Calculated properties

r²SCAN run on barium chromate(V) (Ba₃Cr₂O₈) (space group No. 166) finished: energy given off on taking up CO2 = 1.93 eV per molecule, mass that the first step takes up as CO2 = 11.4 %